Q: What does r²SCAN give for SrV2O6 (strontium metavanadate) [C2/m]?
A: The calculated smallest direct gap is 3.338 eV.

Q: What does HSE06 give for the Nb vacancy in RbNbO3 (rubidium niobate) [P4mm]?
A: The transition level above valence band (+1/0) is 0.26 eV, the transition level below conduction band (+1/0) is 2.81 eV, the transition level above valence band (0/-1) is 1.22 eV, the transition level below conduction band (0/-1) is 1.84 eV, the transition level above valence band (-1/-2) is 1.39 eV and the transition level below conduction band (-1/-2) is 1.67 eV.

Task: estimate the r²SCAN with HSE06 band edges result for Si vacancy in CdSiAsP [Cc].
Answer: emission width at 300 K (hole capture at charge -2) 0.33 eV

Q: What does r²SCAN+rVV10, against HSE06's band edges give for Ge on As's site in ZnAs2O4 [P21/c]?
A: The defect's deepest level, from the nearer band edge is 2.04 eV, the defect's donor level, below the conduction-band bottom is 2.81 eV and the dopant acceptor level above the valence-band top is 2.04 eV.

Q: What does r²SCAN with HSE06 band edges give for Eu replacing Bi in BiBO3 (bismuth orthoborate) [P21/c]?
A: The unpaired electrons (charge 0) is 6, the unpaired electrons (charge -1) is 7 and the unpaired electrons (charge -2) is 8.

Task: estimate the r²SCAN result for wurtzite gallium(III) phosphide.
Answer: hole Frohlich coupling 0.222, hole polaron binding 11 meV, hole polaron mass 0.61 m_e and mean longitudinal polar phonon 49 meV

Task: estimate the r²SCAN result for Rb2Cr3As3 [Amm2].
Answer: shear modulus 20.0 GPa, Young's modulus 49.3 GPa, Poisson ratio 0.23, density 4.47 g/cm³, hydrostatic bulk modulus 29.9 GPa and universal anisotropy index 0.91

Task: estimate the r²SCAN result for the neutral Sn vacancy in Ge3O8Sn [Immm] (at the Sn-rich extreme).
Answer: formation energy 11.38 eV

Task: estimate the r²SCAN result for Zn2HgBiI3 [Pm] (remark: without LO-TO splitting).
Answer: highest zone-center phonon 205 cm⁻¹

Q: What does r²SCAN+rVV10 give for BePuRbSe3 [P21/m]?
A: The electron effective mass is 21.00 electron masses.

Q: What does r²SCAN give for LaPPt [P-6m2]?
A: The unscreened plasma energy of free electrons is 2.56 eV, the least unscreened plasma energy over polarisations is 2.15 eV, the lowest plasmon is 14.63 eV, the sunlight absorbed by an opaque piece is 57 %, the daylight through a 10 nm film is 35 % and the width of hyperbolic range is 0.00 eV.

Task: estimate the OFR2 result for Ga3Ir3NbTa2 [Ama2].
Answer: density of states within about 0.4 eV of the Fermi level 0.371 states/eV per atom

Task: estimate the r²SCAN result for Cd3In2GaP3Se3 [Cm].
Answer: lowest optical phonon at the zone centre (negative if imaginary) 45.30 cm⁻¹

Task: estimate the r²SCAN result for the (001) surface of Sr3CaCu4O8 [Pmmm] (ending in CuO over SrO, CuO and CaO, from the bulk band edges).
Answer: surface electron affinity 5.89 eV

Q: What does r²SCAN give for Ce3AsS5Cl2 [Cc]?
A: The electrons per atom (filled shells, S 3p) is 4.6, the band centre from the valence band top (filled shells, S 3p) is -3.12 eV, the electrons per atom (filled shells, Cl 3p) is 5.4 and the band centre from the valence band top (filled shells, Cl 3p) is -4.06 eV.

Q: What does DD-r²SCANH with spin-orbit coupling give for B2O11Sn4 [P2/c]?
A: The calculated band gap is 4.71 eV.

Q: What does HSE12s give for Ag2GeHgSSe3 [Cm] (biaxially strained by +0.5% in the (001) plane)?
A: The calculated band gap is 0.85 eV.

Q: What does HSE06 give for F6MnRbSc [P312]?
A: The calculated least direct gap is 5.62 eV.

Task: estimate the LDA result for AsBi2Se2 [C2/m].
Answer: highest zone-centre vibration of the computed cell 243.3 cm⁻¹

Task: estimate the r²SCAN result for Ir2NpP2 [P4/nmm].
Answer: sizes of spin moments (with spin-orbit coupling, Np) 3.34 μB

Q: What does r²SCAN+rVV10 give for C12H24MnN10O10 [P-1]?
A: The electrons per atom (filled shells, Mn 3d) is 5.2, the band centre from the valence band top (filled shells, Mn 3d) is -1.54 eV, the electrons per atom (filled shells, C 2p) is 2.3, the band centre from the valence band top (filled shells, C 2p) is -6.99 eV, the electrons per atom (filled shells, O 2p) is 4.9 and the band centre from the valence band top (filled shells, O 2p) is -5.45 eV.

Task: estimate the r²SCAN result for Hf3ZrO8 [P1] (at 300 K).
Answer: lattice thermal conductivity 9.4 W/(m K), isotopically pure lattice thermal conductivity 9.4 W/(m K), lattice thermal conductivity in 100 nm grains 5.9 W/(m K), lattice thermal diffusivity 3.3 mm²/s, isochoric heat capacity 2.80 MJ/(m³ K) and heat capacity weighted anharmonic linewidth percent of frequency 1.8

Task: estimate the r²SCAN result for AuSb [Fm-3m].
Answer: bulk modulus 94 GPa

Q: What does PBEsol on HSE06 bands with spin–orbit coupling give for p-type transport in AsIn4P3 [P-43m]?
A: The drift mobility at 300 K is 250 cm²/(V s), the weighted mobility at 300 K is 170 cm²/(V s), the diffusion coefficient at 300 K is 6.5 cm²/s, the momentum relaxation time at 300 K is 73 fs, the acoustic branches share of resistance to nearest 5 percent is 20 and the conductivity mass at 300 K is 0.51 m_e.